| crystal | symmetry | method | remark | result |
|---|---|---|---|---|
| tetragonal potassium thallium fluoride K3TlF4 | I4/mmm, No. 139 | r²SCAN | - | unit-cell volume 313.3 Å³; number of formula units Z 2 |
| Pd | - | PET-OMAD-S (machine-learned potential) | - | unit-cell volume (4 atoms) 58.14 Å³; volume per atom 14.54 Å³ |
| Cr2USe6 | C2/m | r2SCAN+rVV10 | - | unit-cell volume (18 atoms) 428.4 Å³ |
| tetragonal Mn-Cu-Cd-Al compound MnCuCdAl | P4mm, No. 99 | GGA-PBEsol | - | unit-cell volume 57.03 Å³; number of atoms in the cell 4 |
| epsilon-HfH2 | - | GGA-PBEsol | - | unit-cell volume (6 atoms) 50.61 Å³ |
| orthorhombic Ti-Ta-Mo compound TiTaMo2 | Pmmm, No. 47 | GGA-PBEsol | - | unit-cell volume (4 atoms) 63.37 Å³; volume per atom 15.84 Å³ |
| C12H12S4 | P21/c | r2SCAN+D3(BJ) | - | unit-cell volume 1122 Å³; number of atoms in the cell 112 |
| cubic thallium ytterbium bromide TlYbBr3 | Pm-3m, No. 221 | r²SCAN | doubtful: two programs disagree under PBEsol | unit-cell volume 173.0 Å³; number of formula units Z 1 |
| In4S4TeSe | Imm2 | r2SCAN+D3(BJ) | - | unit-cell volume (20 atoms) 613.7 Å³ |
| monoclinic Sn3Si2C | Cm, No. 8 | GGA-PBEsol | - | unit-cell volume (Z = 2) 251.6 Å³ |
| tetragonal Si2CTe | P-421m, No. 113 | r²SCAN | - | unit-cell volume 158.8 Å³; number of formula units Z 2; volume per atom 19.85 Å³ |
| cubic Ca-Bi compound CaBi | Fm-3m, No. 225 | r²SCAN | - | unit-cell volume (Z = 4) 276.3 Å³; volume per atom 34.54 Å³ |
| MgRu5Si4 | P4/mmm | r²SCAN | - | unit-cell volume (10 atoms) 128.5 Å³ |
| monoclinic W3MoGe2Si6 | Pm, No. 6 | r²SCAN | - | unit-cell volume 165.9 Å³; number of formula units Z 1; volume per atom 13.83 Å³ |
| PdGa2 | I4/mcm | GGA-PBE | - | unit-cell volume 202.8 Å³; number of atoms in the cell 12 |
| cubic Rh-Sn-Pb compound Rh4Sn3Pb5 | P-43m, No. 215 | HSEsol+SOC | - | unit-cell volume 263.9 Å³; number of atoms in the cell 12 |